DFT results

B5CSm (space group P4mm) | SevenNet-l3i5 (machine-learned potential) | unit cell volume (Z = 1): 68.18 Å³
Ba2Br2HgO2 (space group C2/m) | HISS+SOC | unit-cell volume: 368.8 Å³ | number of formula units Z: 2
KTlBr2 (space group R-3m) | DFT (PBEsol) | unit cell volume (hexagonal axes, Z = 3): 424.6 Å³
IrSiTa (space group F-43m) | DFT (r2SCAN) | conventional cell volume: 207.6 Å³ | number of atoms in the cell: 12 | volume per atom: 17.30 Å³
MgTe8 (space group C2) | r2SCAN+rVV10 | unit cell volume (18 atoms): 593.1 Å³
CsK3F4 (space group Pm-3m) | PET-OMAD-S (machine-learned potential) | cell volume (8 atoms): 169.5 Å³
RhTe2Tl (space group R-3m) | r2SCAN+rVV10 | volume of the conventional unit cell (hexagonal axes, Z = 3): 315.4 Å³
GeO4Sn (space group Immm) | DFT (r2SCAN) | unit-cell volume: 513.5 Å³ | number of formula units Z: 8 | volume per atom: 10.70 Å³
CoPtCu2 (space group I-4m2) | EAM (force field) | cell volume V (8 atoms): 94.85 Å³ | volume per atom: 11.86 Å³
Cu3Mg2Pd (space group R-3m) | PET-OMat-S (machine-learned potential) | cell volume V (hexagonal axes): 271.3 Å³ | number of atoms in the cell: 18
Co5F12Li2 (space group P-1) | DFT (PBE) | volume of the unit cell (Z = 1): 220.8 Å³ | volume per atom: 11.62 Å³
AuFe2Ni4 (space group Imm2) | DFT (r2SCAN) | unit cell volume: 168.1 Å³ | number of atoms in the cell: 14 | volume per atom: 12.01 Å³
B3Ga4N7 (space group R3) | DFT (r2SCAN) | unit cell volume (hexagonal axes): 368.8 Å³ | number of formula units Z: 3
AgCaO2 (space group C2/m) | MACE-MPA-0 (machine-learned potential) (remark: doubtful) | cell volume: 221.0 Å³ | number of atoms in the cell: 16
HgP2 (space group P63/mmc) | rev-vdW-DF2 | unit cell volume: 136.4 Å³ | number of atoms in the cell: 6
Al8CoIrPt4 (space group C2/m) | DFT (r2SCAN) | conventional cell volume: 416.3 Å³ | number of formula units Z: 2 | volume per atom: 14.87 Å³
rutile F2Zn (space group P4_2/mnm) | DFT (r2SCAN) | cell volume (Z = 2): 69.42 Å³ | volume per atom: 11.57 Å³
CuSn (space group P6/mmm) | r2SCAN+rVV10 | volume of the unit cell (6 atoms): 113.4 Å³
trigonal Te (space group P3_121) | MACE-MPA-0 (machine-learned potential) (remark: doubtful: it relaxed to a cell whose proportions differ from the given one's by over 8%) | conventional cell volume (3 atoms): 97.87 Å³
monoclinic InSe | PBE+D3 | cell volume: 217.0 Å³ | number of formula units Z: 4
Cr8Os (space group I4/mmm) | DFT (r2SCAN) | conventional cell volume (18 atoms): 209.0 Å³
ClGaS (space group Amm2) | DFT (LDA) (remark: doubtful: it relaxed to a cell whose proportions differ from the given one's by over 8%) | cell volume V: 139.1 Å³ | number of formula units Z: 2
BrCa2MnO3 (space group P4/nmm) | r2SCAN+D3(BJ) (remark: not the ground state) | volume of the conventional unit cell: 212.9 Å³ | number of atoms in the cell: 14
BiTe2 (space group R-3m) | rev-vdW-DF2 | unit cell volume (hexagonal axes, 9 atoms): 303.0 Å³